First-principles data

Na₂CrIr₂S₆ in #12; r²SCAN; E_hull: 71 meV/atom; cohesive energy per atom: 4.27 eV per atom; electronic density of states at the Fermi level N(E_F): 0.46 per eV per atom; unrenormalised electronic heat capacity coefficient: 11.9 mJ/(mol K²); calculated density: 5.27 g cm⁻³; energy of formation including the spin-orbit interaction: -0.859 eV per atom
TmSbTe in #129, element: Te; r2SCAN+rVV10, harmonic; upper edge divided by lower edge of the lowest-frequency gap in the r2SCAN phonon spectrum (set to 1 without a gap): 1; E_ZPE (r2SCAN): 19.3 meV/atom; vib. entropy (298 K, r2SCAN): 131.1 J/(mol K); r2SCAN Te-projected mean phonon frequency ⟨ω⟩: 111 cm^-1; r²SCAN average force constant of tellurium: 98 N/m